First-principles data

| crystal | space group | system | functional | result |
|---|---|---|---|---|
| Er2S3 | P2_1/m | - | r2SCAN shifted to the HSE06 gap | refractive index at 589 nm (along a) 2.64; refractive index at 589 nm (along b) 2.67; refractive index at 589 nm (perpendicular to the ab plane) 2.68 |
| YCu2Ga | Fm-3m | - | DFT-LDA | net moment 0.0 μB per atom |
| FeAu2 | I4/mmm | - | r2SCAN meta-GGA | mean interband ε2 from 800 to 2500 nm 49 |
| Ca2Sc2O5 | C2/m | - | revM06 | computed smallest direct gap 7.151 eV |
| Sr2RhAu3Ga4 | P-4m2 | - | r2SCAN meta-GGA | computed band gap with spin-orbit coupling 0.00 eV |
| B20 CoSi | P213 | +1.2% uniaxial strain along [110] | GFN1-xTB (tight binding) | lowest optical phonon at the zone centre (negative if imaginary) 164.0 cm⁻¹ |
| Rb2Pm2US6 | C2/m | - | r2SCAN+rVV10 | hole mass (along b) 40 m_e |
| CuAl3As2Se2 | P-4m2 | - | r2SCAN meta-GGA | density 4.23 g/cm³; energy above competing phases 10 meV/atom; cohesive energy 3.87 eV/atom |